Compound & Space group & System & Theory & Calculated energy band gap [eV] \\
\hline
AlMgRbCl6 & No. 163 & - & HSE & 6.53 \\
CuKPb2S2F2 & No. 115 & cell parameters taken from Pb2AgCuS2F2 & HSE & 2.40 \\